We ran DFT-r2SCAN on Y2Au2Sn (P4/mbm) and found that its Fermi-level DOS projected onto Y 4d orbitals (per eV per Y atom) is 0.48, its Fermi-level DOS projected onto Au 5d orbitals (per eV per Au atom) is 0.041, its Fermi-level DOS projected onto Sn 5s orbitals (per eV per Sn atom) is 0.028 and its Fermi-level DOS projected onto Sn 5p orbitals (per eV per Sn atom) is 0.28.
When ErPdGa (Pnma) is calculated with DFT-r2SCAN, the Fermi-level DOS projected onto Er 5d orbitals (per eV per Er atom) is 0.59, the Fermi-level DOS projected onto Pd 4d orbitals (per eV per Pd atom) is 0.19, the Fermi-level DOS projected onto Ga 4s orbitals (per eV per Ga atom) is 0.042 and the Fermi-level DOS projected onto Ga 4p orbitals (per eV per Ga atom) is 0.62.